With r2SCAN+rVV10, we obtain for P-4m2 CdZnTe2(100) [zincblende (110)] on C2/c LuNbO4(110) an interfacial work of separation of 0.46 J/m^2, a shortest film–substrate distance of 2.31 Å and an interface dipole potential of 1.06 eV.

With r2SCAN, we obtain for V4Ru5Si in P4/mmm, #123 a Si-site V_zz of -1.82 ×10²¹ V/m² and an electric field gradient asymmetry η at the silicon nucleus of 0.00.

With r2SCAN+rVV10, we obtain for TiS3 monolayer in contact with In(101) a work per unit area to rigidly separate the interface of 0.507 J/m^2, an interfacial spacing of 3.12 Å, a contact work function of 3.92 eV and a vacuum level with the sheet relative to that without it of 1.01 eV.

Calculations on AgCu(SO4)2 in R-3, #148 with r2SCAN yield a silver site moment of 0.06 μ_B and a copper site moment of 1.02 μ_B.

Calculations on Ce3UO8 in R-3m, #166 with r2SCAN+U yield an absorption cross section per unit volume of a small sphere in water from 400 to 700 nm of 2.8 μm²/μm³ and an absorption cross section per unit volume of a small sphere in water from 700 to 1350 nm of 0.78 μm²/μm³.

Calculations on Yb(IO3)3·2H2O in P-1, #2 with r2SCAN+rVV10 yield a size of the spin moment per ytterbium atom with spin-orbit interaction included of 0.87 μ_B and a net μ_spin (SOC) of 0.92 μB per formula unit.

With mBJ, we obtain for Mn2CoAl in F-43m (-0.5% uniaxial strain along [001]) a maximum spin magnetic moment on a single atom of 3.319 μ_B.

Calculations on interstitial H in K4SnO4 in P-1 (in the growth that favours it most) with r2SCAN with HSE06 band edges (remark: further charges may be stable) yield an energy of formation for net charge +1 with the electron chemical potential at the VBM of -1.93 eV and an energy of formation for net charge -1 with the electron chemical potential at the VBM of 4.84 eV.

With r2SCAN, we obtain for Ba4Cu3Al in Pmm2, #25 a ρλ along the worst axis of 41.7 ×10⁻¹⁶ Ω m².

With r2SCAN, we obtain for La8PdZn2 in C2/m, #12 an elastic stiffness constant C44 of 16.8 GPa, an elastic stiffness constant C55 of 8.4 GPa, an elastic stiffness constant C66 of 20.2 GPa, an elastic stiffness constant C15 of 2.6 GPa, an elastic stiffness constant C25 of -4.4 GPa and an elastic stiffness constant C35 of -0.8 GPa.

With r2SCAN+rVV10, we obtain for Sc2Se3 in P21/m, #11 (at 300 K) a lattice thermal conductivity (k_L) of 4.1 W m⁻¹ K⁻¹, an isotopically pure κ_ph of 4.2 W m⁻¹ K⁻¹, a phonon thermal conductivity κ_ph in grains of size 100 nm of 2.6 W m⁻¹ K⁻¹, a lattice thermal diffusivity of 2.6 mm²/s, a constant-volume heat capacity of 1.60 MJ/(m³ K) and a heat-capacity-weighted anharmonic phonon linewidth as a percentage of frequency of 1.5.

Calculations on Sr3Pt4In2 in C2/m, #12 with r2SCAN yield a ρλ along the worst axis of 47.0 ×10⁻¹⁶ Ω m².